First-principles data

1. MgGaAlTeSe3 in P1, conduction electrons: r2SCAN + SOC thermopower at 600 K for a doping level of 1e+18 cm⁻³ -535 μV/K, thermopower at 600 K for a doping level of 1e+19 cm⁻³ -341 μV/K, thermopower at 600 K for a doping level of 1e+20 cm⁻³ -172 μV/K, thermopower at 600 K for a doping level of 1e+21 cm⁻³ -67 μV/K
2. Sr3SnSe4 in P4/mmm, holes: r2SCAN + SOC (remark: The undoped crystal's own electrons and holes change the coefficient by 10 μV/K or more up to 10¹⁸ per cm³ at 900 K, and the second set's often at heavier doping and lower temperature too. Those values hang on the gap, and on giving electrons and holes the same relaxation time. r2SCAN usually makes a gap too narrow. HSE06 gives these bands a gap of 0.96 eV) thermopower at 600 K for a doping level of 1e+18 cm⁻³ 474 μV/K, thermopower at 600 K for a doping level of 1e+19 cm⁻³ 278 μV/K, thermopower at 600 K for a doping level of 1e+20 cm⁻³ 95 μV/K
3. As2S5 (arsenic(V) sulfide) in Fdd2, hole-type charge carriers: HSE06 + SOC thermopower at 600 K for a doping level of 1e+18 cm⁻³ 711 μV/K, thermopower at 600 K for a doping level of 1e+19 cm⁻³ 513 μV/K, thermopower at 600 K for a doping level of 1e+20 cm⁻³ 316 μV/K, thermopower at 600 K for a doping level of 1e+21 cm⁻³ 133 μV/K
4. Au3ScO6 in P-1, electrons: HSE06 + SOC thermopower at 600 K for a doping level of 1e+18 cm⁻³ -769 μV/K, thermopower at 600 K for a doping level of 1e+19 cm⁻³ -571 μV/K, thermopower at 600 K for a doping level of 1e+20 cm⁻³ -373 μV/K, thermopower at 600 K for a doping level of 1e+21 cm⁻³ -177 μV/K
5. CuScW2O8 in P-1, conduction electrons: r2SCAN + SOC (remark: The undoped crystal's own electrons and holes change the coefficient by 10 μV/K or more up to 10¹⁹ per cm³ at 900 K, and the second set's often at heavier doping and lower temperature too. Those values hang on the gap, and on giving electrons and holes the same relaxation time. r2SCAN usually makes a gap too narrow. HSE06 gives these bands a gap of 2.08 eV) thermopower at 600 K for a doping level of 1e+18 cm⁻³ -752 μV/K, thermopower at 600 K for a doping level of 1e+19 cm⁻³ -554 μV/K, thermopower at 600 K for a doping level of 1e+20 cm⁻³ -357 μV/K, thermopower at 600 K for a doping level of 1e+21 cm⁻³ -168 μV/K
6. scheelite-type sodium rhenate(VII), hole-type charge carriers: HSE06 + SOC thermopower at 600 K for a doping level of 1e+18 cm⁻³ 831 μV/K, thermopower at 600 K for a doping level of 1e+19 cm⁻³ 633 μV/K, thermopower at 600 K for a doping level of 1e+20 cm⁻³ 436 μV/K, thermopower at 600 K for a doping level of 1e+21 cm⁻³ 249 μV/K
7. SbSBr (antimony sulfide bromide) in Pnma, conduction electrons: r2SCAN + SOC thermopower at 600 K for a doping level of 1e+18 cm⁻³ -631 μV/K, thermopower at 600 K for a doping level of 1e+19 cm⁻³ -433 μV/K, thermopower at 600 K for a doping level of 1e+20 cm⁻³ -236 μV/K, thermopower at 600 K for a doping level of 1e+21 cm⁻³ -56 μV/K
8. α-PbO2 in Pbcn, electrons: r2SCAN + SOC (remark: The undoped crystal's own electrons and holes change the coefficient by 10 μV/K or more up to 10¹⁹ per cm³ at 300 K, up to 10¹⁹ at 600 K and up to 10²⁰ at 900 K, and the second set's often at heavier doping and lower temperature too. Those values hang on the overlap, and on giving electrons and holes the same relaxation time. r2SCAN can close a real gap) thermopower at 600 K for a doping level of 1e+18 cm⁻³ -59 μV/K, thermopower at 600 K for a doping level of 1e+19 cm⁻³ -60 μV/K, thermopower at 600 K for a doping level of 1e+20 cm⁻³ -53 μV/K
9. Zn2(BO3)(OH) in P21, conduction electrons: HSE06 + SOC thermopower at 600 K for a doping level of 1e+18 cm⁻³ -488 μV/K, thermopower at 600 K for a doping level of 1e+19 cm⁻³ -293 μV/K, thermopower at 600 K for a doping level of 1e+20 cm⁻³ -121 μV/K
10. B20 cobalt monosilicide in P213, conduction electrons: HSE06 + SOC thermopower at 600 K for a doping level of 1e+18 cm⁻³ -19 μV/K, thermopower at 600 K for a doping level of 1e+19 cm⁻³ -21 μV/K, thermopower at 600 K for a doping level of 1e+20 cm⁻³ -39 μV/K, thermopower at 600 K for a doping level of 1e+21 cm⁻³ -66 μV/K
11. Ba3Sb2O in Pbam, holes: r2SCAN + SOC (remark: The undoped crystal's own electrons and holes change the coefficient by 10 μV/K or more up to 10¹⁸ per cm³ at 600 K and up to 10¹⁹ at 900 K, and the second set's often at heavier doping and lower temperature too. Those values, of which some even have their sign reversed, hang on the gap, and on giving electrons and holes the same relaxation time. r2SCAN usually makes a gap too narrow. HSE06 gives these bands a gap of 0.90 eV) thermopower at 600 K for a doping level of 1e+18 cm⁻³ 437 μV/K, thermopower at 600 K for a doping level of 1e+19 cm⁻³ 443 μV/K, thermopower at 600 K for a doping level of 1e+20 cm⁻³ 254 μV/K, thermopower at 600 K for a doping level of 1e+21 cm⁻³ 86 μV/K
12. LaB3O6 (lanthanum metaborate) in C2/c, hole-type charge carriers: HSE06 + SOC thermopower at 600 K for a doping level of 1e+18 cm⁻³ 784 μV/K, thermopower at 600 K for a doping level of 1e+19 cm⁻³ 586 μV/K, thermopower at 600 K for a doping level of 1e+20 cm⁻³ 387 μV/K, thermopower at 600 K for a doping level of 1e+21 cm⁻³ 188 μV/K
13. Zn2SnGeN4 in I-4, electrons: HSE06 + SOC thermopower at 600 K for a doping level of 1e+18 cm⁻³ -356 μV/K, thermopower at 600 K for a doping level of 1e+19 cm⁻³ -172 μV/K, thermopower at 600 K for a doping level of 1e+20 cm⁻³ -53 μV/K
14. Mg2TeSe in I-42d, electrons: HSE06 + SOC thermopower at 600 K for a doping level of 1e+18 cm⁻³ -376 μV/K, thermopower at 600 K for a doping level of 1e+19 cm⁻³ -190 μV/K, thermopower at 600 K for a doping level of 1e+20 cm⁻³ -84 μV/K
15. Bi2Cu2O2SeS in P4mm, hole-type charge carriers: HSE06 + SOC thermopower at 600 K for a doping level of 1e+18 cm⁻³ 714 μV/K, thermopower at 600 K for a doping level of 1e+19 cm⁻³ 520 μV/K, thermopower at 600 K for a doping level of 1e+20 cm⁻³ 326 μV/K, thermopower at 600 K for a doping level of 1e+21 cm⁻³ 154 μV/K
16. half-Heusler HfPdSn in F-43m, holes: HSE06 + SOC thermopower at 600 K for a doping level of 1e+18 cm⁻³ 341 μV/K, thermopower at 600 K for a doping level of 1e+19 cm⁻³ 446 μV/K, thermopower at 600 K for a doping level of 1e+20 cm⁻³ 257 μV/K, thermopower at 600 K for a doping level of 1e+21 cm⁻³ 88 μV/K
17. 1T-PtSe2 in P-3m1, electrons: HSE06 + SOC thermopower at 600 K for a doping level of 1e+18 cm⁻³ -113 μV/K, thermopower at 600 K for a doping level of 1e+19 cm⁻³ -136 μV/K, thermopower at 600 K for a doping level of 1e+20 cm⁻³ -207 μV/K, thermopower at 600 K for a doping level of 1e+21 cm⁻³ -129 μV/K
18. Mg3Te2Se in Cc, holes: r2SCAN + SOC thermopower at 600 K for a doping level of 1e+18 cm⁻³ 677 μV/K, thermopower at 600 K for a doping level of 1e+19 cm⁻³ 480 μV/K, thermopower at 600 K for a doping level of 1e+20 cm⁻³ 288 μV/K, thermopower at 600 K for a doping level of 1e+21 cm⁻³ 116 μV/K
19. YAg(CO3)2 in C2/c, conduction electrons: HSE06 + SOC thermopower at 600 K for a doping level of 1e+18 cm⁻³ -559 μV/K, thermopower at 600 K for a doping level of 1e+19 cm⁻³ -362 μV/K, thermopower at 600 K for a doping level of 1e+20 cm⁻³ -176 μV/K, thermopower at 600 K for a doping level of 1e+21 cm⁻³ -52 μV/K
20. C14H16N14Zn in C2/m, conduction electrons: HSE06 + SOC thermopower at 600 K for a doping level of 1e+18 cm⁻³ -663 μV/K, thermopower at 600 K for a doping level of 1e+19 cm⁻³ -465 μV/K, thermopower at 600 K for a doping level of 1e+20 cm⁻³ -269 μV/K, thermopower at 600 K for a doping level of 1e+21 cm⁻³ -87 μV/K
21. NaZnF3 (sodium trifluorozincate) in Pnma, hole-type charge carriers: r2SCAN + SOC thermopower at 600 K for a doping level of 1e+18 cm⁻³ 808 μV/K, thermopower at 600 K for a doping level of 1e+19 cm⁻³ 609 μV/K, thermopower at 600 K for a doping level of 1e+20 cm⁻³ 411 μV/K, thermopower at 600 K for a doping level of 1e+21 cm⁻³ 213 μV/K
22. Ag5ScF8 in C2, conduction electrons: HSE06 + SOC thermopower at 600 K for a doping level of 1e+18 cm⁻³ -504 μV/K, thermopower at 600 K for a doping level of 1e+19 cm⁻³ -308 μV/K, thermopower at 600 K for a doping level of 1e+20 cm⁻³ -131 μV/K
23. Hg5Se4S in R3m, hole-type charge carriers: r2SCAN + SOC (remark: The undoped crystal's own electrons and holes change the coefficient by 10 μV/K or more up to 10¹⁹ per cm³ at 300 K, up to 10²⁰ at 600 K and up to 10²⁰ at 900 K, and the second set's often at heavier doping and lower temperature too. Those values, of which some even have their sign reversed, hang on the overlap, and on giving electrons and holes the same relaxation time. r2SCAN can close a real gap) thermopower at 600 K for a doping level of 1e+18 cm⁻³ -65 μV/K, thermopower at 600 K for a doping level of 1e+20 cm⁻³ 151 μV/K, thermopower at 600 K for a doping level of 1e+21 cm⁻³ 89 μV/K
24. BaSr3Sn2 in Pmc21, conduction electrons: HSE06 + SOC thermopower at 600 K for a doping level of 1e+18 cm⁻³ -414 μV/K, thermopower at 600 K for a doping level of 1e+19 cm⁻³ -239 μV/K, thermopower at 600 K for a doping level of 1e+20 cm⁻³ -114 μV/K, thermopower at 600 K for a doping level of 1e+21 cm⁻³ -66 μV/K